Calculated properties

r²SCAN predicts that amorphous Si56Mg44 oxynitride with 28% N (remark: a learned potential made the glass) has a per-atom formation energy of -2.356 eV atom⁻¹.